Computed values

Formula & Symmetry & Functional & Result \\
\hline
LiAl₅Sb₅I & No. 31 & r2SCAN+rVV10 & unit cell volume 1420 Å³; number of formula units Z 4; volume per atom 29.59 Å³ \\
CrGeTe₃ & No. 148 & r2SCAN+rVV10 & unit-cell volume (hexagonal axes) 850.2 Å³; number of atoms in the cell 30; volume per atom 28.34 Å³ \\
Mo(SO₄)S & No. 129 & r2SCAN+U & cell volume 405.4 Å³; number of formula units Z 4 \\
CaCdO2 & P4/mmm & HSE06 hybrid DFT & unit cell volume 53.45 Å³; number of atoms in the cell 4; volume per atom 13.36 Å³ \\
TlLa₂IO₈ & No. 12 & r2SCAN meta-GGA & conventional cell volume 365.0 Å³; number of formula units Z 2 \\
MoAl₄ & No. 8 & r2SCAN meta-GGA & volume of the conventional unit cell (30 atoms) 474.9 Å³; volume per atom 15.83 Å³ \\
HfTiS₂Se₂ & No. 156 & DFT-LDA & unit cell volume 249.8 Å³; number of atoms in the cell 12 \\
CoW & Pmma & PET-OMat-S (machine-learned potential) & unit cell volume (4 atoms) 52.60 Å³ \\